DFT results

compound  space group  functional  remark  result
defect zinc-blende Si3P4  -  DFT (r2SCAN)  -  specific heat cv at 298 K 0.681 J/(g K)
trigonal AuMgNaF6  P312  DFT (r2SCAN)  doubtful: two programs disagree under PBEsol  c lattice constant 4.673 Å